Calculated properties

tetragonal MoSi2(001) on top of cubic GaP(110) | r2SCAN+rVV10 with HSE06 band edges (remark: this method failed a lab check: a barrier's change between two metals on one substrate) | Schottky barrier Φn 1.36 eV | Schottky barrier Φp 0.85 eV
interface between ScIn3 and 6H-SiC(0001) | r2SCAN with HSE06 band edges (remark: this method failed its lab check) | Schottky barrier Φn 0.78 eV | Schottky barrier Φp 2.13 eV
tetragonal ZrS(001) on top of trigonal PtS2(0001) | r2SCAN+rVV10 with HSE06 band edges (remark: this method failed a lab check: a barrier's change between two metals on one substrate) | Schottky barrier Φn 0.39 eV | Schottky barrier Φp 0.81 eV
interface between YAs and GaAs(110) | r2SCAN with HSE06 band edges (remark: this method failed a lab check: a barrier's change between two contacts on one III–V crystal; this method failed a lab check: a barrier's change between two nitrides or other such compounds on Si or Ge) | Schottky barrier Φn 0.825 eV | Schottky barrier Φp 0.401 eV
interface between ZrZn2 and GaN(10-10) | r2SCAN with HSE06 band edges (remark: this method failed its lab check) | Schottky barrier Φn 0.76 eV | Schottky barrier Φp 2.39 eV
hexagonal NbN(10-10) on top of cubic Li2Se(111), fit 2 | r2SCAN+rVV10 with HSE06 band edges (remark: this method failed a lab check: a barrier's change between two metals on one substrate) | Schottky barrier Φn 3.39 eV | Schottky barrier Φp 0.284 eV
interface between NiAl and β-Ga2O3(001) | r2SCAN with HSE06 band edges (remark: this method failed its lab check) | Schottky barrier Φn 0.06 eV | Schottky barrier Φp 4.13 eV
N in place of Ge or Si at the interface of NiSi0.5Ge0.5(010) on Si0.5Ge0.5(001), 1.62×10¹⁴ per cm² | DFT (r2SCAN) (remark: another sort of site lies lower; a lone dopant may differ; an idealized interface; this method failed its lab check) | electron SBH 0.50 eV | hole barrier height 0.10 eV